DFT (r2SCAN) gives L12 Zn3Ti a total spin moment of 0.00 μB/formula unit.
MS2 predicts that spinel Cr2CoO4 [Fd-3m, cubic] has a total spin moment of 3.00 μB/formula unit.
hybrid DFT (HSE06) gives intermetallic ZnBi2 [P41212, tetragonal] a total spin moment of 0.00 μB/formula unit.
rev-vdW-DF2 predicts that In2NO2Cl5 [C2, monoclinic] has a total spin moment of 0.00 μB/formula unit.
SCAN predicts that the vanadium chromium manganese germanide VCrMnGe [F-43m, cubic] (remark: doubtful) has a total spin moment of 2.00 μB/formula unit.
DFT (r2SCAN) gives the copper manganese sulfide CuMnS2 [P63/mmc, hexagonal] (remark: another spin order may be lower) a total spin moment of 3.77 μB/formula unit.
r2SCAN+D4 gives As8Se3 [R-3m, rhombohedral] a total spin moment of 0.00 μB/formula unit.
r2SCAN+U gives the iron gallium rhodium oxide FeGaRh2O6 [R3, rhombohedral] a total spin moment of 0.00 μB/formula unit.